{"compound": "Ga1 Ni4 Zn5", "space_group": "C2/m, #12", "method": "r2SCAN meta-GGA", "stiffness coefficient c46 [GPa]": 4.2}
{"compound": "Ag1 Au1", "space_group": "P4/nmm, #129", "method": "DFT (PBEsol)", "(ρλ)_ab [10⁻¹⁶ Ω m²]": 8.512, "c-axis resistivity scaling figure of merit (ρ0λ) [10⁻¹⁶ Ω m²]": 9.674}